Calculated properties

At the SCAN level, β-SiC shows a unit cell volume of 82.38 Å³ and a number of atoms in the cell of 8.